First-principles data

Q: What does PBEsol give for Mn$_6$SSe$_2$Te$_3$ (Pm, #6) (remark: not the ground state)?
A: The net moment per formula unit is 28.88 μB.

Q: What does r2SCAN give for Rh$_4$MnCr$_3$ (I4/mmm, #139)?
A: The net moment per formula unit is 0.00 μB.

Task: estimate the r2SCAN result for Pr$_2$SrO$_4$ (Pnma, #62) (remark: 4f moments left out).
Answer: net moment per formula unit 0.00 μB

Q: What does r2SCAN give for Ca3Al2Ge2 (Immm)?
A: The net moment per formula unit is 0.00 μB.

Q: What does PBEsol+SOC give for InNi$_4$Gd (F-43m, #216)?
A: The net moment per formula unit is 6.91 μB.

Q: What does PBEsol give for Co$_4$Mn$_3$Ge$_2$ (P-3m1, #164) (remark: another spin order may be lower)?
A: The net moment per formula unit is 12.47 μB.

Task: estimate the PBE result for MnTa (Cmmm, #65) (remark: another spin order may be lower).
Answer: net moment per formula unit 0.59 μB

Task: estimate the HSEsol result for CrVO4-type InPO4 (Cmcm).
Answer: net moment per formula unit 0.00 μB